Computed values

r2SCAN+rVV10 run on K2CdTe2 (Ibam) finished: bulk modulus K = 19 GPa